DFT results

1. Si₃B₄O₁₂ [P1, #1]: GGA-PBE conventional cell volume (19 atoms) 522.9 Å³, volume per atom 27.52 Å³
2. Co₂YSi₂ [I4/mmm, #139]: r²SCAN conventional cell volume (10 atoms) 144.3 Å³
3. RuWTa₄ [P4/mmm, #123]: rMS-RPBEl conventional cell volume (Z = 1) 100.1 Å³
4. HoTb₂Tl₃Te₆ [C2/m, #12]: r2SCAN+rVV10 conventional cell volume 815.8 Å³, number of formula units Z 2, volume per atom 33.99 Å³
5. Sc₂SbTe [R3m, #160]: GGA-PBEsol conventional cell volume (hexagonal axes, Z = 3) 296.7 Å³
6. Ni₃PtGeSi₃ [Pm, #6]: LDA conventional cell volume (8 atoms) 101.7 Å³
7. Hf4Zr3N [P63/m]: r²SCAN conventional cell volume (Z = 6) 967.2 Å³
8. PbNa₃K₃I₈ [R3̄m, #166]: r2SCAN+rVV10 conventional cell volume (hexagonal axes, 45 atoms) 1785 Å³
9. In₃Rh₂Ru [P4/mmm, #123]: r²SCAN conventional cell volume 98.95 Å³, number of formula units Z 1, volume per atom 16.49 Å³
10. CaRh2GeP [I4mm]: r²SCAN conventional cell volume (10 atoms) 167.8 Å³
11. RuBiLaO₅ [Pbcn, #60]: r2SCAN+rVV10 conventional cell volume 832.0 Å³, number of formula units Z 8, volume per atom 13.00 Å³
12. thortveitite-type In2Ge2O7 [C2/m]: GGA-PBEsol conventional cell volume 286.5 Å³, number of formula units Z 2
13. ZnNbF6 [Fm-3m]: GGA-PBEsol conventional cell volume (Z = 4) 505.5 Å³
14. Cu₂BaKS₄ [Amm2, #38]: r²SCAN conventional cell volume (16 atoms) 398.2 Å³
15. SrBaTe₂O₈ [P3̄m1, #164]: SevenNet-0 (machine-learned potential) conventional cell volume 256.8 Å³, number of formula units Z 1
16. Bi₂Mg₆N [Fm3̄m, #225]: HSE conventional cell volume 738.3 Å³, number of formula units Z 4